First-principles data

| Compound | Symmetry | Method | Conventional cell volume [Å³] | Number of formula units Z |
|---|---|---|---|---|
| indium gallium aluminum antimonide InGa2Al2Sb5 | #119 | PET-MAD-S 1.6 (machine-learned potential) | 606.9 | 2 |
| intermetallic Ti3FeRh2 | #123 | PBEsol | 82.57 | 1 |